* La2Cu2Mg (P4/mbm): r²SCAN unit-cell volume (Z = 2) 246.7 Å³, volume per atom 24.67 Å³
* InNbO4 (P2/c): r2SCANh volume of the unit cell (12 atoms) 143.8 Å³, volume per atom 11.98 Å³
* Ba8ZrTi7O24 (I4mm): HSE conventional cell volume 1047 Å³, number of atoms in the cell 80
* SrCuSb (P63/mmc): WC volume of the conventional unit cell 152.2 Å³, number of formula units Z 2
* InOF (Fddd): r²SCAN volume of the conventional unit cell 605.8 Å³, number of atoms in the cell 48, volume per atom 12.62 Å³
* SnSe (P4/nmm): DFT-LDA unit cell volume (Z = 2) 104.7 Å³
* half-Heusler MgPtSb: GGA-PBE unit cell volume (Z = 4) 255.9 Å³
* Y6ScInN8 (P2/m): GGA-PBEsol volume of the conventional unit cell 219.0 Å³, number of atoms in the cell 16
* Au (R-3m): EAM (force field) volume of the unit cell (hexagonal axes) 153.1 Å³, number of atoms in the cell 9, volume per atom 17.02 Å³
* Li2Be4In5Al5Si8N24 (P1): HSE conventional cell volume 492.5 Å³, number of formula units Z 1
* Eu2HfN3 (P-3m1): r²SCAN volume of the unit cell (Z = 1) 86.64 Å³, volume per atom 14.44 Å³
* In3AlN3As (P3m1): rMS-RPBEl volume of the unit cell (Z = 1) 140.4 Å³
* GaTi (R-3m): GGA-PBEsol cell volume V (hexagonal axes) 92.16 Å³, number of atoms in the cell 6
* OsAsTe (P21/c): r²SCAN cell volume V (12 atoms) 241.2 Å³, volume per atom 20.10 Å³
* InAl3As4 (Pm): r²SCAN volume of the unit cell 193.1 Å³, number of formula units Z 1, volume per atom 24.14 Å³
* Zr2CrMnCo2 (Cmcm): GGA-PBEsol (remark: doubtful) cell volume (Z = 4) 330.5 Å³
* ScPtCo2 (P4/mmm): r²SCAN volume of the conventional unit cell (4 atoms) 56.63 Å³, volume per atom 14.16 Å³
* TiTaW2 (Cmm2): EAM (force field) conventional cell volume 134.1 Å³, number of atoms in the cell 8, volume per atom 16.76 Å³
* ordered Sc0.5In0.5N (R-3m): TPSS cell volume V (hexagonal axes, 12 atoms) 146.2 Å³
* HfSH2 (R3m): mBEEF conventional cell volume (hexagonal axes, Z = 3) 129.4 Å³, volume per atom 10.78 Å³
* TlLuS2 (P-3m1): r2SCAN+rVV10 volume of the conventional unit cell (4 atoms) 99.48 Å³
* Bi3SbTeSe3S4 (Cm): vdW-DF-cx conventional cell volume 626.9 Å³, number of formula units Z 2
* Al10Ge2O19 (Cmc21): r²SCAN cell volume (124 atoms) 1388 Å³, volume per atom 11.19 Å³
* L12 Pt3In (Pm-3m): r²SCAN unit cell volume (Z = 1) 64.68 Å³
* Cu3(TeO3)2I2 (C2/m): r2SCAN+rVV10 volume of the unit cell (26 atoms) 494.5 Å³
* ZrTi2C (Pmmn): r²SCAN unit cell volume (8 atoms) 125.0 Å³, volume per atom 15.62 Å³
* CdHg2ZnTe4 (I-4): HSE unit-cell volume 537.9 Å³, number of atoms in the cell 16
* Ga2AlN2Sb (P3m1): HSE cell volume V 97.25 Å³, number of atoms in the cell 6
* chalcopyrite CuAlSe2 (I-42d): GGA-PBE volume of the unit cell (Z = 4) 355.7 Å³
* La4GePTe2 (P2/m): PET-OMat-S (machine-learned potential) cell volume V 253.7 Å³, number of formula units Z 1
* NdCuW2O8 (P-1): r²SCAN unit cell volume 163.2 Å³, number of atoms in the cell 12
* CaCo2O4 (Cmcm): DFT-LDA unit cell volume 252.5 Å³, number of formula units Z 4